At the DFT-r2SCAN level, rhombohedral La4MgIn2 (R-3m, rhombohedral) shows an energy above hull of 72 meV/atom, a cohesive energy of 3.56 eV/atom, a states at Fermi level of 0.62 per eV per atom, an unenhanced Sommerfeld coefficient of 10.22 mJ/(mol K²) and a density of 5.73 g/cm³.

According to DFT-r2SCAN, orthorhombic PrZn3 (Pnma, orthorhombic) has an energy above hull of 15 meV/atom, a states at Fermi level of 0.62 per eV per atom, an unenhanced Sommerfeld coefficient of 5.84 mJ/(mol K²) and a density of 7.13 g/cm³.